Computed values

## Hg2NbBr5 [I4mm]
r²SCAN+rVV10 results
magnetic moment: 0.00 μB/formula unit

## NaY7Si8 (sodium yttrium silicide) [Pmmn]
DFT (r2SCAN) results
total spin moment: 0.00 μB per formula unit

## La4Ir6O19 [I23]
DFT (r2SCAN) results
remark: the magnetic order is undecided
total magnetic moment per formula unit: 0.00 μB

## Cr3Ga9C5 [Amm2]
DFT-PBE results
remark: another spin order may be lower
total magnetic moment per formula unit: 2.24 μB

## intermetallic Ta6VMn5 [Cmmm]
DFT (r2SCAN) results
magnetic moment: 1.63 μB per formula unit

## Li4MnW3O12 [P1]
r²SCAN+U results
magnetic moment: 0.00 μB per formula unit

## intermetallic Sc6MnNi [P-4]
DFT (r2SCAN) results
total moment μ_tot: 0.00 μB per formula unit

## intermetallic Ta2MnRu [P4/mmm]
hybrid DFT (HSE06) results
magnetic moment: 0.00 μB/formula unit

## Ba2N3 (barium nitride) [P-1]
DFT (LDA) results
total magnetic moment: 0.00 μB/formula unit

## Ga2WN4 (gallium tungsten nitride) [R-3]
r²SCAN+rVV10 results
net magnetic moment: 0.00 μB per formula unit

## Th3Pa2Sb4 (thorium protactinium antimonide) [P63/mcm]
r²SCAN+rVV10 results
remark: the magnetic order is undecided
total spin moment: 0.00 μB/formula unit

## zirconium(IV) nitride [P2/m]
DFT (r2SCAN) results
magnetic moment: 0.00 μB per formula unit

## CaPd3H (calcium palladium hydride) [Pm-3m]
DFT (r2SCAN) results
total magnetic moment: 0.00 μB/formula unit

## Fe2GeAs [P21/c]
DFT (r2SCAN) results
magnetic moment: 0.00 μB per formula unit

## bismuth tungstate [Aea2]
DFT-PBE results
total magnetic moment: 0.00 μB/formula unit

## quaternary Heusler VFeCoSi
hybrid DFT (HSE06) results
remark: doubtful
total spin moment: 2.0 μB/formula unit

## Y2Mn3Si5 (yttrium manganese silicide) [Cm]
DFT (r2SCAN) results
total magnetic moment per formula unit: 0.05 μB

## intermetallic Fe3Zn4 [I4/mmm]
DFT (r2SCAN) results
magnetic moment per formula unit: 8.05 μB

## Li2BeCl4 (lithium beryllium chloride) [I-42m]
DFT (r2SCAN) results
magnetic moment per formula unit: 0.00 μB

## BaCdBiF (barium cadmium bismuth fluoride) [P4/nmm]
DFT (r2SCAN) results
magnetic moment: 0.00 μB/formula unit

## Na2Ti2Sb2O [I4/mmm]
MS2 results
remark: in its own antiferromagnetic order
net moment per formula unit: 0.00 μB

## NaNdS2 (sodium neodymium sulfide) [R-3m]
r²SCAN+D3(BJ)-ATM results
remark: other calculations of this phase find no net moment
total magnetization per formula unit: 3.0 μ_B

## IrPt2B3 [P63/mmc]
DFT (r2SCAN) results
total spin moment: 0.00 μB/formula unit

## CuSc3O5 (copper scandium oxide) [P63/mmc]
DFT (r2SCAN) results
total moment μ_tot: 0.00 μB per formula unit